V₄C₂AsSe (P6̄m2) | PBEsol+DMFT | Sommerfeld parameter γ: 17.704 mJ/(mol K²)